Task: estimate the r²SCAN result for GaNbO4 (space group I41/a, #88).
Answer: unit-cell volume (24 atoms) 241.0 Å³ and volume per atom 10.04 Å³

Q: What does r²SCAN give for BaSr3Pt8Ge2Sb6 (space group Fmm2, #42)?
A: The unit-cell volume (80 atoms) is 1817 Å³ and the volume per atom is 22.71 Å³.

Q: What does LDA give for Mg2PbF6 (space group P-31m, #162)?
A: The unit-cell volume (9 atoms) is 118.3 Å³ and the volume per atom is 13.14 Å³.

Task: estimate the r2SCAN+U+rVV10 result for Na2MnBr2Cl2 (space group Cmmm, #65).
Answer: unit-cell volume 351.1 Å³ and number of formula units Z 2